Computed values

| formula | space group | system | functional | remark | enthalpy of formation [eV atom⁻¹] |
|---|---|---|---|---|---|
| As2 Au1 Cl2 Cu5 Li4 | I4/mmm | - | r²SCAN | - | -0.8 |
| Mo2 O6 Ta1 | P4_2nm | - | HSE06 | - | -2.2 |
| MgAg2SiTe4 | I-42m | - | SCAN | doubtful: it includes the strain energy of another functional's geometry | -0.3 |
| Al2 Ba1 Mg1 Zn1 | Imm2 | - | r²SCAN | - | -0.2 |
| Ir3 Mn5 | Pbam | - | r²SCAN | - | -0.4 |
| Ga1 In1 N1 Ni6 | P4_2/mmc | - | SCAN+rVV10 | doubtful: it includes the strain energy of another functional's geometry | -0.2 |
| Hf1 O6 Sr2 Ti1 | Fm-3m | - | r²SCAN | - | -3.5 |
| Mo1 O6 W1 | P1 | - | r²SCAN+U | - | -2.0 |
| Ag1 Ca1 Ga2 Ge1 | I4mm | - | AM05 | doubtful: it includes the strain energy of another functional's geometry | -0.4 |
| C1 Ge1 Nb1 Zr1 | P-3m1 | - | PET-OMat-S (machine-learned potential) | - | -0.7 |
| TiTaRuAl5 | P4/mmm | - | r²SCAN | - | -0.3 |
| MgYAg2 | P63/mmc | - | HSE06 | doubtful: it includes the strain energy of another functional's geometry | -0.3 |
| Ru2 Si1 Ti2 | P2_1/m | - | r²SCAN | - | -0.9 |
| CuHfSnO5 | Cmc21 | - | r²SCAN+rVV10 | - | -2.2 |
| S4 Sn1 Sr3 | I4/mmm | - | r²SCAN+rVV10 | - | -2.0 |
| Ag2 Au5 Ge2 | P-1 | - | r²SCAN | - | 0.1 |
| Sc3Pt2In3 | P-62m | - | r²SCAN | - | -1.0 |
| RuFe3Al4 | P4/mmm | - | vdW-DF2 | - | -0.4 |
| Cu1 Mn1 P2 Zn1 | P4_2/nmc | - | r²SCAN+rVV10 | - | -0.2 |
| Y3HfZn4 | P4/mmm | - | r²SCAN | - | -0.3 |
| La2W2C3 | C2/m | - | SCAN | doubtful: it includes the strain energy of another functional's geometry | -0.2 |
| Bi1 In2 Se4 Sn1 | P2/m | - | r²SCAN+rVV10 | - | -0.4 |
| Rb2HOBr | P21/m | - | optPBE-vdW | - | -1.7 |
| Ag2 Cl6 Rh1 | R-3 | two-dimensional crystal, 1 layer | BEEF-vdW | doubtful: it includes the strain energy of another functional's geometry | -0.6 |